Computed values

| Formula | Space group | Functional | DOS(E_F) [per eV per atom] |
|---|---|---|---|
| NiIr₂Zn₄ | I4/mmm | r2SCAN meta-GGA | 0.17 |
| Ta2Co2Rh | P4/mbm | r2SCAN meta-GGA | 0.74 |
| Ba₂NiRhIn₆ | R-3m | r2SCAN meta-GGA | 0.24 |
| LaRh₃P₂ | C2/m | r2SCAN meta-GGA | 0.33 |